Calculated properties

formula & symmetry & functional & result \\
\hline
Na$_{3}$Mn$_{2}$P$_{3}$ & #11 & DFT-r2SCAN & unit cell volume (16 atoms) 333.0 Å³ \\
ZrNb$_{2}$Cd & #131 & SevenNet-l3i5 (machine-learned potential) & unit cell volume 159.6 Å³; number of atoms in the cell 8 \\
La$_{2}$AuZn$_{2}$Si & #187 & DFT-r2SCAN & unit cell volume (6 atoms) 140.8 Å³; volume per atom 23.47 Å³ \\
LaNaOSe & #129 & optB88-vdW & volume of the unit cell 171.2 Å³; number of atoms in the cell 8 \\
Zn$_{2}$Al$_{2}$SbAsTe$_{2}$ & #4 & DFT-r2SCAN & unit-cell volume 436.0 Å³; number of atoms in the cell 16 \\
TiVCN & P3m1 & DFT-PBE & volume of the conventional unit cell 38.49 Å³; number of formula units Z 1; volume per atom 9.621 Å³ \\
LaRuO4F & C2/m & DFT-r2SCAN & volume of the unit cell (28 atoms) 507.6 Å³ \\
Li2ZnSnSe2S2 & Pc & DFT-r2SCAN & unit-cell volume (16 atoms) 369.6 Å³; volume per atom 23.10 Å³ \\